Calculated properties

Task: estimate the HSE06 result for hexagonal CuNiSn (space group P-62m).
Answer: unit cell volume 133.6 Å³, number of formula units Z 3 and volume per atom 14.85 Å³

Task: estimate the r²SCAN result for monoclinic Y2ScHfAs4 (space group P2/m).
Answer: conventional cell volume (8 atoms) 177.2 Å³

Q: What does PBEsol give for monoclinic SiTeS (space group P2_1/c)?
A: The volume of the unit cell (Z = 4) is 347.4 Å³.

Task: estimate the vdW-DF-C09 result for monoclinic LaSc3I4Br4 (space group Cm).
Answer: cell volume V 729.7 Å³, number of formula units Z 2 and volume per atom 30.41 Å³

Q: What does PBEsol give for tetragonal Y4CS3 (space group I4/mmm)?
A: The unit cell volume is 311.2 Å³, the number of formula units Z is 2 and the volume per atom is 19.45 Å³.

Q: What does HSE06 give for TaV2Pd9 (space group P-3m1)?
A: The cell volume is 179.1 Å³, the number of atoms in the cell is 12 and the volume per atom is 14.93 Å³.

Q: What does r²SCAN give for tetragonal TiAu2Zn (space group P4/mmm)?
A: The unit cell volume is 64.76 Å³, the number of atoms in the cell is 4 and the volume per atom is 16.19 Å³.

Task: estimate the PET-OMAD-S (machine-learned potential) result for W3Mo5N8 (space group P-3m1) (remark: doubtful: the cells may differ in a second way, such as a distortion that only some of them made, so their differences needn't come from the stated change).
Answer: unit cell volume (16 atoms) 157.7 Å³ and volume per atom 9.856 Å³